| Compound | Symmetry | Functional | Result |
|---|---|---|---|
| La2Si2O7 | P1 | r²SCAN | ferroelectric switching barrier (upper bound) 152 meV atom⁻¹; upper bound on the polar well depth -1.4 meV atom⁻¹; upper bound on the ideal switching field 270 MV/cm; total-energy difference E(nonpolar reference) − E(polar) -1.4 meV atom⁻¹ |
| Pb2Se5 | P1 | r2SCAN+rVV10 | ferroelectric switching barrier (upper bound) 5.2 meV atom⁻¹; upper bound on the polar well depth 5.2 meV atom⁻¹; upper bound on the ideal switching field 1.6 MV/cm; total-energy difference E(nonpolar reference) − E(polar) 5.2 meV atom⁻¹ |
| Y2Mo3O12 | Pba2 | r²SCAN | ferroelectric switching barrier (upper bound) 63.3 meV atom⁻¹; upper bound on the polar well depth 36.0 meV atom⁻¹; total-energy difference E(nonpolar reference) − E(polar) 36.0 meV atom⁻¹ |
| Zr9VO20 | P1 | r2SCAN+U | ferroelectric switching barrier (upper bound) 56.1 meV atom⁻¹ |